Computed values

At the r²SCAN+rVV10 level, InSnTeI (Pm, No. 6) shows a net magnetic moment of 0.00 μB/formula unit.